Bi$_4$As$_2$S$_3$ in P$\bar{3}$m1 was studied in HSE06+SOC, where its hole effective mass along the heaviest direction equals 10 m_0, its hole density-of-states effective mass equals 1.9 m_0 and its N$_v$ at 300 K equals 6.5e+19 cm^-3.
C8H14CuN4O8 in P21/c was studied in r2SCAN+rVV10, where its N$_v$ at 300 K equals 9.2e+20 cm^-3, its energy separation to the next valence band of the same spin equals 0.00 eV and its magnitude of the VBM offset between spin channels equals 0.30 eV.
Within r2SCAN+SOC, free holes in K$_2$NaInAs$_2$ in Ibam (remark: The undoped crystal's own electrons and holes change the coefficient by 10 μV/K or more up to 10¹⁸ per cm³ at 900 K, and the second set's often at heavier doping and lower temperature too. Those values hang on the gap, and on giving electrons and holes the same relaxation time. r2SCAN usually makes a gap too narrow. HSE06 gives these bands a gap of 1.37 eV) is found to have a peak thermoelectric power factor per relaxation time at 300 K of 6.1 ×10¹⁰ W/(m K² s), a peak thermoelectric power factor per relaxation time at 600 K of 11 ×10¹⁰ W/(m K² s) and a peak thermoelectric power factor per relaxation time at 900 K of 15 ×10¹⁰ W/(m K² s).
hexagonal C(0001) on an orthorhombic Y$_3$GaO$_6$(110) substrate was studied in r2SCAN+rVV10, where its closest atomic contact across the interface equals 2.85 angstrom and its interface dipole equals -0.37 eV.
Sc$_4$TeS$_2$ in Cmcm (+1% (010) biaxial strain) was studied in DFT-r2SCAN, where its cell volume per atom equals 20.6 A^3/atom.
Within DFT-HSE06, Ca$_4$Sn$_2$SeO$_7$ in Pm is found to have a cell volume per atom of 14.6 A^3/atom.
Within DFT-HSE06, KCN in R3m is found to have a calculated E$_g$ of 6.77 eV.
a cubic TaC(100)/trirutile ZnSb$_2$O$_6$(100) Schottky contact was studied in r2SCAN+rVV10 with HSE06 band edges (remark: this method failed a lab check: a barrier's change between two metals on one substrate), where its φ$_{Bn}$ equals -0.339 eV and its φ$_{Bp}$ equals 3.15 eV.
Within r2SCAN+rVV10 with HSE06 band edges, Tm on Zn's site in MgZnSe2 in Pmc21 (remark: 4f levels left out) is found to have a (+1/0) charge transition level above the VBM of 2.96 eV and a (+1/0) charge transition level below the CBM of 0.04 eV.
Within DFT-r2SCAN, Y$_2$Si in P$\bar{6}$2m (remark: metallic, and in good metals electrons carry most of the heat) is found to have a ratio of bulk modulus to shear modulus of 1.55, a longitudinal wave velocity of 5.40 km/s, a shear wave velocity of 3.18 km/s, an average elastic wave velocity v$_m$ of 3.53 km/s, a Debye temperature of 357 K and a minimum lattice thermal conductivity κ$_{min}$ of 0.76 W/(m K).
Within DFT-r2SCAN, SrMgAg$_4$Al$_2$ in R$\bar{3}$m is found to have an energy width ΔE of the hyperbolic window of 0.00 eV and an absorptive part ε$_2$ of the interband dielectric function averaged from 800 to 2500 nm of 29.
Li$_7$SbAs$_4$ in C2/c was studied in DFT-r2SCAN, where its hull distance equals 0.0 meV/atom, its cohesive energy equals 2.75 eV atom⁻¹, its mass density equals 3.36 g/cm^3 and its ΔE$_f$ with SOC equals -0.663 eV atom⁻¹.
Within DFT-r2SCAN, Sc$_6$NbIn$_5$ in Cmmm is found to have a Sc 3d contribution to N(E$_F$) in states per eV per Sc atom of 0.93, a Nb 4d contribution to N(E$_F$) in states per eV per Nb atom of 1.28, an In 5s contribution to N(E$_F$) in states per eV per In atom of 0.018 and an In 5p contribution to N(E$_F$) in states per eV per In atom of 0.29.
a (001)-oriented Ir$_5$Rh$_4$ surface in Immm (22.8 Å thick layer) was studied in r2SCAN+D3(BJ)-ATM+SOC, where its D(E) averaged from about 0.2 eV below to about 0.2 eV above E$_F$ equals 1.081 states/eV per atom.
ZnSnN$_2$ in P$\bar{4}$m2 was studied in DFT-r2SCAN, where its mass density equals 6.54 g/cm^3, its energy relative to competing phases equals 10 meV/atom and its cohesive energy equals 3.63 eV atom⁻¹.
Within DFT-r2SCAN, HfPd5Sn in P4/mmm is found to have a small-sphere absorption in water over the 400–700 nm range of 11 μm²/μm³ and a small-sphere absorption in water over the 700–1350 nm range of 2.5 μm²/μm³.